Formula, Space group, Functional, Average atomic basin volume of barium from Bader analysis [Å^3], Average atomic basin volume of strontium from Bader analysis [Å^3], Average atomic basin volume of magnesium from Bader analysis [Å^3], Average atomic basin volume of silicon from Bader analysis [Å^3], Average atomic basin volume of oxygen from Bader analysis [Å^3]
Mg2SrBa3Si4O14, No. 8, r2SCAN, 24.3, 17.3, 5.2, 2.9, 17.4